{"formula": "RuNiZnGa", "sg": "F-43m", "xc": "HSE06 hybrid DFT", "conventional cell volume [Å³]": 202.5, "number of formula units Z": 4}
{"formula": "BaCaHf2O6", "sg": "Amm2", "xc": "MACE-MPA-0 (machine-learned potential)", "unit cell volume [Å³]": 288.8, "number of formula units Z": 2}
{"formula": "Hf5Ta", "sg": "P-62m", "xc": "DFT (PBEsol)", "conventional cell volume (6 atoms) [Å³]": 125.6}
{"formula": "Na2BiS2", "sg": "P-1", "xc": "r2SCAN+rVV10", "cell volume (Z = 2) [Å³]": 251.8, "volume per atom [Å³]": 25.18}
{"formula": "MoAl2", "sg": "Pmmn", "xc": "MACE-MPA-0 (machine-learned potential)", "cell volume V [Å³]": 91.33, "number of formula units Z": 2}
{"formula": "LaCuOSe", "sg": "P4/nmm", "xc": "MACE-MPA-0+D3(BJ) (machine-learned potential)", "unit cell volume (Z = 2) [Å³]": 140.7, "volume per atom [Å³]": 17.58}
{"formula": "LaCdGe", "sg": "P-6m2", "xc": "PET-OMat-S (machine-learned potential)", "volume of the conventional unit cell [Å³]": 78.43, "number of formula units Z": 1, "volume per atom [Å³]": 26.14}
{"formula": "TiNbCN", "sg": "R3m", "xc": "DFT (PBEsol)", "volume of the conventional unit cell (hexagonal axes) [Å³]": 122.4, "number of atoms in the cell": 12, "volume per atom [Å³]": 10.20}
{"formula": "Cu3SbSe3", "sg": "R-3", "xc": "r2SCAN meta-GGA", "cell volume V (hexagonal axes) [Å³]": 910.6, "number of formula units Z": 6, "volume per atom [Å³]": 21.68}
{"formula": "LaNaOS", "sg": "P4/nmm", "xc": "SevenNet-l3i5 (machine-learned potential)", "cell volume [Å³]": 160.2, "number of formula units Z": 2}
{"formula": "HfTi3O8", "sg": "C2/m", "xc": "rSCAN", "cell volume V [Å³]": 261.2, "number of formula units Z": 2, "volume per atom [Å³]": 10.88}
{"formula": "BaLa3Sb3S", "sg": "P-6m2", "xc": "PET-OMat-S (machine-learned potential)", "unit cell volume [Å³]": 320.1, "number of atoms in the cell": 8}